Simulation summary

Calculations on silver orthosilicate (space group P4_2/n, #86) (at 300 K) with DFT-r2SCAN yield a lattice thermal conductivity of 1.0 W/(m K), an isotopically pure lattice thermal conductivity of 1.0 W/(m K), a lattice thermal conductivity in 100 nm grains of 0.95 W/(m K), a lattice thermal diffusivity of 0.45 mm²/s and an isochoric heat capacity of 2.25 MJ/(m³ K).
With r2SCAN with HSE06 band edges, we obtain for interstitial O in indium antimonate (space group P2_1/c, #14) (remark: further charges may be stable) a unpaired electrons (charge +1) of 1 and a unpaired electrons (charge 0) of 0.00.
Calculations on interstitial Cu in amorphous Y2O3 (mean over sites) with DFT-HSE06 (remark: this method missed its lab check; a learned potential made the glass) yield a vertical level above valence band (charge 0 to +1) of 3.02 eV, a vertical level below conduction band (charge 0 to +1) of 2.13 eV, a vertical level above valence band (charge 0 to -1) of 5.19 eV, a vertical level below conduction band (charge 0 to -1) of -0.05 eV, a vertical level above valence band (charge -1 to 0) of 2.52 eV and a vertical level below conduction band (charge -1 to 0) of 2.63 eV.
Calculations on AlCa2CrO5 (space group Ima2, #46) with r2SCAN+U yield a nearest neighbours (Al–O) of 1.74 Å, a nearest neighbours (Cr–O) of 1.95 Å and a nearest neighbours (Ca–O) of 2.31 Å.
With r2SCAN+U, we obtain for LiO2V (space group C2/m, #12) (at 300 K) a frequency below which heat is carried (50%) of 153 cm-1 and a frequency below which heat is carried (90%) of 357 cm-1.
With DFT-r2SCAN, we obtain for Ag2Ba2S5Sc2Se (space group Cm, #8) a lowest optical phonon at the zone centre (negative if imaginary) of 12.69 cm⁻¹.
Calculations on Si3Ti2V (space group Amm2, #38) with DFT (LDA) yield a volume of 13.3 Å³/atom.
With r2SCAN+rVV10 shifted to the HSE06 gap, we obtain for LiRbSe2Sn (space group C2/m, #12) a calculated onset above band gap of 0.46 eV, an onset of direct absorption at 10 per μm of 2.70 eV, a direct absorption at 589 nm of 0.78 per μm and an efficiency of an ideal solar cell 0.5 μm thick by direct absorption of 16.0 %.